Calculated properties

We ran PET-OMat-S (machine-learned potential) on Ti₂TaRu₃ (P4/mmm) and found that its min. optical phonon freq. at Γ (imag. as negative) is 92.31 cm⁻¹.

When WTaGe₂Si₂ (P4mm) is calculated with GGA-PBEsol, the min. optical phonon freq. at Γ (imag. as negative) is 127.6 cm⁻¹, the 300 K lattice-scattering resistivity in the basal plane is 12.73 μΩ·cm, the ρ_c (phonon-limited, 300 K) is 42.48 μΩ·cm, the electron-phonon coupling strength λ is 0.199 and the electron mean free path at 300 K is 13.58 nm.

When AlB2-type ScB₂ (+1.6% biaxial strain parallel to (101̄0), zero out-of-plane strain) is calculated with GGA-PBEsol, the min. optical phonon freq. at Γ (imag. as negative) is 403.7 cm⁻¹, the electron-phonon coupling strength λ is 0.317 and the electron mean free path at 300 K is 12.47 nm.

We ran MACE-MPA-0 (machine-learned potential) on TiAgCuRu (P4mm) and found that its min. optical phonon freq. at Γ (imag. as negative) is 93.48 cm⁻¹.

When AgCuSn (F4̄3m) is calculated with r²SCAN, the min. optical phonon freq. at Γ (imag. as negative) is 116.4 cm⁻¹, the electron-phonon coupling strength λ is 0.377 and the electron mean free path at 300 K is 14.43 nm.

When GaAlP₂ (P3m1) (at a pressure of 8 GPa) is calculated with GGA-PBEsol, the min. optical phonon freq. at Γ (imag. as negative) is 72.29 cm⁻¹, the direction-averaged lattice contribution to the thermal conductivity at 300 K is 48.52 W m-1 K-1, the 300 K lattice thermal conductivity (LTC) transverse to the c axis is 52.51 W m-1 K-1, the lattice thermal conductivity in the c direction at 300 K is 40.53 W m-1 K-1 and the κ_l,avg (300 K, no isotope scattering) is 49.91 W m-1 K-1.

We ran r²SCAN on δ-TiCu (uniaxial ε_[100] = +3.6%, ε_⊥ = 0) and found that its min. optical phonon freq. at Γ (imag. as negative) is 193.2 cm⁻¹.

We ran PET-OMat-S+D3(BJ) (machine-learned potential) on Ga₈TeSe₇ (P3m1) and found that its min. optical phonon freq. at Γ (imag. as negative) is 12.24 cm⁻¹.